Simulation summary

ScPd2Ga [No. 194] by DFT (r2SCAN) -> shear modulus 35.9 GPa, Young's modulus 98.8 GPa, Poisson ratio 0.38, density 8.02 g/cm³, hydrostatic bulk modulus 133 GPa, universal anisotropy index 0.15
amorphous ZrO2-HfO2 (molar ratio 90:10) by r2SCAN with HSE06's shift (remark: a learned potential made the glass) -> computed Tauc gap 5.123 eV, refractive index at 633 nm 2.216
cubic PdCu3(110)/orthorhombic Na2S5(011) stack by r2SCAN+rVV10 (remark: this method failed a lab check: work of separation) -> work of separation 1.86 J/m²
Pd2Fe2Co3 [No. 160] by PBEsol+DMFT -> largest lasting moment of a d shell in the paramagnet 2.377 μB, largest instantaneous moment of a d shell 2.679 μB
ordered Zn1.5Cd0.5OSe [No. 5] by DFT-PBEsol -> bulk modulus 90 GPa
Li2MgSnCl6 [R3] by DFT (r2SCAN) -> field gradient Vzz (Mg) 0.054 ×10²¹ V/m², field gradient's asymmetry (Mg) 0.00, quadrupole coupling size (Mg) 0.259 MHz, highest NQR line (Mg) 0.078 MHz, field gradient Vzz (Sn) 1.34 ×10²¹ V/m², field gradient's asymmetry (Sn) 0.00
ordered Ba0.5Sr0.5Cu2O2 [No. 119] by rigid-ion Morse (force field) (remark: doubtful: it relaxed to a cell whose proportions differ from the given one's by over 8%) -> volume 15 Å³/atom
CaGdAlO4 [No. 107] by hybrid DFT (HSE06) -> computed least direct gap 4.98 eV, computed band gap with spin-orbit coupling 4.98 eV; vs lab value: CaGdAlO4 (I4/mmm): band gap 4.5 eV (single crystal)
GaCrVO6 [No. 102] by r2SCAN+U -> quadrupole coupling size (Cr) 23.4 MHz, highest NQR line (Cr) 13.0 MHz, field gradient Vzz (V) 1.93 ×10²¹ V/m², field gradient's asymmetry (V) 0.99, quadrupole coupling size (V) 2.43 MHz, highest NQR line (V) 0.465 MHz
ordered BeAl0.5Ga0.5SiN3 [No. 1] by hybrid DFT (HSE06) -> energy of formation -1.2 eV/atom
Y2H2ClI3 [No. 156] by HSE06+D3 -> computed band gap 4.0 eV
W(PO4)F [C2/c] by r2SCAN+U -> net moment 0.0 μB/atom
CsKBe2Br6 [Cm] by PET-OMat-S+D3(BJ) (machine-learned potential) -> transverse speed of sound in a polycrystal 1.357 km/s, elastic Debye temperature 143.4 K
GaSe2 [No. 1] by r2SCAN+rVV10 -> elastic constant (C44) 29.4 GPa, elastic constant (C55) 20.7 GPa, elastic constant (C66) 16.4 GPa, elastic constant (C14) -5.6 GPa, elastic constant (C15) -4.2 GPa, elastic constant (C16) -2.6 GPa
SrCu4Si [No. 65] by DFT (r2SCAN) (remark: −2.87 eV and −2.71 eV on other faces) -> adsorption energy of S by r2SCAN -2.04 eV
β-Cs2SO4 by PBE0 -> computed least direct gap 7.61 eV
SrGaNpO6 [P-31c], 237Np Mössbauer spectrum by DFT (r2SCAN) -> isomer shift against NpAl2 (Np) -81 mm/s, quadrupole coupling (Np) 29.69 mm/s, field gradient Vzz (Np) 15.2 ×10²¹ V/m², field gradient's asymmetry (Np) 0.00
Y2Sc3S7 [No. 12] by DFT (r2SCAN) -> resistivity times mean free path along worst axis 438 ×10⁻¹⁶ Ω m²
TlSrO2Br [No. 11] by r2SCAN+rVV10 -> electrons per atom (filled shells, Tl 6s) 0.9, band centre from the valence band top (filled shells, Tl 6s) -4.87 eV, electrons per atom (filled shells, Tl 6p) 0.7, band centre from the valence band top (filled shells, Tl 6p) -2.32 eV, electrons per atom (filled shells, Br 4p) 5.6, band centre from the valence band top (filled shells, Br 4p) -1.53 eV
WCrO4 [Immm] by optB88-vdW -> net moment 0.0 μB/atom
K2TlUTe4 [No. 10] by r2SCAN+rVV10 -> nearest neighbours (U–Te) 3.00 Å, nearest neighbours (Tl–Te) 3.25 Å, nearest neighbours (K–Te) 3.42 Å
Ba2SnS4 [No. 14], T = 300 K by r2SCAN+rVV10 -> frequency below which heat is carried (50%) 27 cm-1, frequency below which heat is carried (90%) 105 cm-1
SrMg5 (10-11) surface [No. 191] by DFT (r2SCAN) -> surface energy 0.8 J/m2
Sc3NO3 [No. 11], substitutional hydrogen on the oxygen site (HO) (site 3 of 3), 1/12 substitution by SevenNet-l3i5 (machine-learned potential) -> substitution energy 4.7 eV
TaRu2Rh [No. 123], Mössbauer hyperfine parameters of 99Ru by DFT (r2SCAN) -> isomer shift against Ru metal (Ru) 0.00 mm/s, quadrupole coupling (Ru) -0.10 mm/s, field gradient Vzz (Ru) -1.34 ×10²¹ V/m², field gradient's asymmetry (Ru) 0.23
La2MgPd4P3 [No. 115] by DFT (r2SCAN) -> volume 18 Å³/atom
monoclinic GaAlO3, small electron polaron by DFT (r2SCAN) (remark: no self-trapped carrier was found) -> trapping energy 0.00 eV
K2Ca6Si4O15 [No. 13], substitutional nitrogen on the oxygen site (NO), Wyckoff position 2e at (0, 0.26, 0.25) by r2SCAN with HSE06 band edges -> zero phonon line (electron capture at charge 0) 4.42 eV, relaxation energy (electron capture at charge 0) 1.27 eV, mean phonon energy (electron capture at charge 0) 77 meV, lower bound on the Huang Rhys factor (electron capture at charge 0) 16.4, emission peak if radiative (electron capture at charge 0) 3.15 eV
Ba2TiVO6 [No. 139] by r2SCAN+U -> hole mass (in the ab plane) 2.5 m_e, hole mass (along c) 17 m_e
CuN3 [No. 141], 2 GPa by DSH -> computed smallest direct gap 2.483 eV; vs lab value: CuN3 (I41/a) at ambient pressure: band gap 4.17 eV
AgAl3(BO3)4 [No. 155] by DFT (r2SCAN) -> log moment slope with log volume 0.16, hydrostatic bulk modulus 169 GPa
Eu2H3Cl [No. 164] by r2SCAN+SOC -> orbital moments (spins along a, Eu) -0.057 μB